Simulation summary

## Hf2ZrNbTe8 [P-3m1]
PBE+D3(BJ) results
unit cell volume: 327.3 Å³
number of formula units Z: 1

## Cu<sub>2</sub>AgAl [Fm-3m]
MACE-MPA-0 (machine-learned potential) results
cell volume V: 226.0 Å³
number of formula units Z: 4
volume per atom: 14.12 Å³

## MgPd<sub>2</sub>Ga [Fm-3m]
CHGNet 0.3.0 (machine-learned potential) results
unit cell volume: 245.5 Å³
number of formula units Z: 4

## Sc<sub>2</sub>AgTiN<sub>4</sub> [P-6m2]
PET-OMAD-S (machine-learned potential) results
conventional cell volume: 101.6 Å³
number of atoms in the cell: 8

## InYAl<sub>4</sub> [P-3m1]
DFT (PBEsol) results
unit cell volume: 235.4 Å³
number of formula units Z: 2

## Ti<sub>2</sub>MoRu [P2/m]
DFT (PBE) results
unit cell volume (4 atoms): 61.28 Å³
volume per atom: 15.32 Å³

## Cu4Cd3SnBi4 [P-43m]
DFT (LDA) results
unit-cell volume (Z = 1): 264.1 Å³

## LaNiBC [P4/nmm]
DFT (r2SCAN) results
unit-cell volume: 111.0 Å³
number of formula units Z: 2

## lanthanum diiodide [Fm-3m]
DFT (PBEsol) results
unit cell volume: 453.8 Å³
number of atoms in the cell: 12
volume per atom: 37.82 Å³

## VMo<sub>2</sub>N<sub>2</sub> [I4/mmm]
DFT (PBE) results
volume of the conventional unit cell: 107.4 Å³
number of formula units Z: 2

## Na2SiN2 [P42/mcm]
hybrid DFT (HSE06) results
conventional cell volume: 127.3 Å³
number of formula units Z: 2

## GaAl<sub>2</sub>PAs<sub>2</sub> [P3m1]
DFT (PBEsol) results
volume of the conventional unit cell: 132.0 Å³
number of atoms in the cell: 6

## YPd4In3 [P4/mmm]
DFT (r2SCAN) results
volume of the unit cell (Z = 1): 147.1 Å³

## CsMgF3 [Pm-3m]
DFT (PBEsol) results
conventional cell volume (5 atoms): 72.70 Å³

## hexagonal BaZrSe3 [P63/mmc]
r2SCAN+rVV10 results
conventional cell volume (Z = 2): 283.7 Å³
volume per atom: 28.37 Å³

## K<sub>2</sub>Mg[B<sub>6</sub>O<sub>7</sub>(OH)<sub>6</sub>]<sub>2</sub>·4H<sub>2</sub>O [P-1]
DFT (r2SCAN) results
cell volume V (65 atoms): 593.5 Å³